BiSbOSe2 (Cmc21) by DFT-LDA (remark: doubtful: it relaxed to a cell whose proportions differ from the given one's by over 8%) → unit cell volume 452.9 Å³, number of formula units Z 4
VRe3P4 (Pmm2) by PET-OMat-S (machine-learned potential) → unit cell volume 111.6 Å³, number of atoms in the cell 8
PbCdSnTe3 (Imm2) by DFT-LDA → unit cell volume (Z = 2) 356.1 Å³, volume per atom 29.67 Å³
Sr4Ca6Pd3Ir (P1) by r2SCAN meta-GGA → unit cell volume (Z = 1) 446.0 Å³
MgSnO2(OH)2 (P21/c) by r2SCAN+rVV10 → unit cell volume (Z = 4) 293.4 Å³, volume per atom 9.170 Å³
Hf2IrPd (Cmcm) by DFT (PBEsol) → unit cell volume 287.3 Å³, number of atoms in the cell 16
AgAsSe2 (P4/mmm) by PET-OMat-S (machine-learned potential) → unit cell volume (4 atoms) 85.74 Å³, volume per atom 21.44 Å³
CdGaPTe (R3m) by optB88-vdW → unit cell volume (hexagonal axes) 336.6 Å³, number of atoms in the cell 12